Computed values

InScO3 (R32) by HISS -> computed direct band gap 5.674 eV
monoclinic SiAs (C2/m), Ge on As's site, site 4i at 0.33 0 0.33 by r²SCAN+rVV10 with HSE06 band edges -> no-phonon line energy for electron trapping by the defect in charge state 0 1.25 eV, reorganization energy for electron capture by the q = 0 defect 0.29 eV, avg. phonon energy (e⁻ capture at q = 0) 29 meV, lower-bound estimate of the Huang–Rhys parameter S for electron trapping in charge state 0 10.0, classical barrier for nonradiative electron capture in the 0 charge state 0.81 eV, PL band maximum ħω_max for radiative capture of a CBM electron in charge state 0 0.96 eV
Hf₂MoSn (P4/mmm, tetragonal) by DFT-r2SCAN -> d_NN(Hf–Mo) 2.90 Å, d_NN(Hf–Sn) 3.02 Å
CaSbAsO6 (P-31c) by DFT-r2SCAN -> average net Bader charge per Ca atom 1.68 e, average net Bader charge per Sb atom 3.06 e, average net Bader charge per As atom 2.86 e, average net Bader charge per O atom -1.27 e
IrMg₂ (I4/mcm, tetragonal) by DFT-r2SCAN -> product of resistivity and electron mean free path along the least favourable axis 16.9 ×10⁻¹⁶ Ω m²
Al₂C₃CaZr₄ (P3̄m1, trigonal) by DFT-r2SCAN -> crystal density 4.73 g/cm³, energy above the convex hull of competing phases 115 meV per atom, E_coh per atom 6.16 eV/atom, N(E_F) 0.39 per eV per atom
CN2OTe2 (P212121) by HSE06+D3(BJ) -> computed direct band gap 1.153 eV, median of the energy distribution of optical transitions 3.873 eV
Sb2O3 (Pccn) by r²SCAN+rVV10 -> formation energy -1.44 eV/atom [measured: formation enthalpy = -165.4 kcal/mol (orthorhombic)]
K₂O₁₃Zr₆ (C2/m, monoclinic) by r²SCAN shifted to the HSE06 gap -> direct-transition absorption onset at α = 1 × 10⁴ cm⁻¹ 6.15 eV, computed absorption threshold measured from the band-gap energy 0.05 eV, direct-transition absorption onset at α = 10 × 10⁴ cm⁻¹ 6.40 eV, α_direct at λ = 589 nm 0.00 per μm, ideal solar cell efficiency for a 0.5 μm thick absorber with direct absorption only 0.0 %
B₂NdRh₃ (P6/mmm, hexagonal) by DFT-r2SCAN -> electronic density of states at the Fermi level N(E_F) 0.46 per eV per atom
Li₈Pb₃ (R3̄m, rhombohedral), holes in the valence band by r²SCAN+SOC (remark: The undoped crystal's own electrons and holes change the coefficient by 10 μV/K or more up to 10²⁰ per cm³ at 300 K, up to 10²¹ at 600 K and up to 10²¹ at 900 K, and the second set's often at heavier doping and lower temperature too. Those values hang on the overlap, and on giving electrons and holes the same relaxation time. r2SCAN can close a real gap. HSE06 gives these bands no gap) -> 300 K Seebeck coefficient when doped to 1e+18 carriers per cubic centimeter 2 μV/K, 300 K Seebeck coefficient when doped to 1e+19 carriers per cubic centimeter 2 μV/K, 300 K Seebeck coefficient when doped to 1e+20 carriers per cubic centimeter 2 μV/K, 300 K Seebeck coefficient when doped to 1e+21 carriers per cubic centimeter 1 μV/K
Ag₃PSe₄ (Pmn2₁, orthorhombic), fluorine dopant on a selenium site, site 4b at 0.23 0.64 0.5 by DD-RSH-CAM -> (0/+) CTL above the VBM 1.66 eV, donor ionization energy (0/+) 0.02 eV
W₂C(010) [Pbcn]/Y₃GaO₆(110) [Cmc2₁] stack by r²SCAN+rVV10 (remark: this method failed a lab check: work of separation) -> separation work 2.32 J/m²
CuGeNiSr (R3m, rhombohedral) by DFT-r2SCAN -> average net Bader charge per Sr atom 1.35 e, average net Bader charge per Ni atom -0.50 e, average net Bader charge per Cu atom -0.31 e, average net Bader charge per Ge atom -0.55 e
bismuth antimonate (BiSbO₄) (P2₁/c, monoclinic) by r²SCAN shifted to the HSE06 gap -> RI (long-wavelength limit) 2.23, ε_inf 4.98, RI at 589 nm 2.32, static electronic birefringence 0.175, birefringence at a wavelength of 589 nm 0.182, Abbe value 17
C₆H₁₀N₂O₄ (Ibam, orthorhombic) by r²SCAN+rVV10 shifted to the HSE06 gap -> computed absorption threshold measured from the band-gap energy 0.11 eV, direct-transition absorption onset at α = 10 × 10⁴ cm⁻¹ 3.01 eV, α_direct at λ = 589 nm 0.00 per μm, ideal solar cell efficiency for a 0.5 μm thick absorber with direct absorption only 13.6 %
C₈H₆O₄S₂W (P1̄, triclinic) by r²SCAN+rVV10 -> computed direct gap E_g^dir 1.98 eV, computed E_g (with SOC) 1.97 eV
O₆PbSnSr₂ (C2/m, monoclinic) by DFT-r2SCAN -> formation energy -2.22 eV/atom
BGa₄Sb₅ (Imm2, orthorhombic) by DFT-PBEsol (remark: without LO-TO splitting) -> highest optical phonon frequency at Γ 528 cm^-1
MnP₂S₆ (C2, monoclinic) by r²SCAN+rVV10 -> average vibrational frequency of the manganese atoms 220 cm^-1, average vibrational frequency of the phosphorus atoms 408 cm^-1, average vibrational frequency of the sulfur atoms 246 cm^-1
Ac2N2Te (C2/c) by r²SCAN shifted to the HSE06 gap -> n (λ = 589 nm, E nearly ⊥ bc) 3.00, refractive index at 589 nm for light polarized along b 3.02, refractive index (589 nm, 7° from c) 3.13
BaCuIn₄ (Pmma, orthorhombic) by DFT-r2SCAN -> computed band gap E_g 0.00 eV
Sr3Au4Zn2In2 (P-3m1) by DFT-r2SCAN -> zz component of the Zn electric-field-gradient tensor in its principal axis system 7.76 ×10²¹ V/m², Zn-site field-gradient asymmetry parameter 0.00, size of the Zn NMR quadrupolar coupling C_Q 22.9 MHz, highest-frequency Zn NQR line 6.87 MHz, zz component of the In electric-field-gradient tensor in its principal axis system 0.74 ×10²¹ V/m², In-site field-gradient asymmetry parameter 0.00
elemental silicon (Si) (Fd3̄m, cubic), Tiᵢ migration, diamond-cubic, 1+ charge state, unpaired electrons: 3 by DFT-HSE06 -> energy barrier for three-dimensional migration 1.93 eV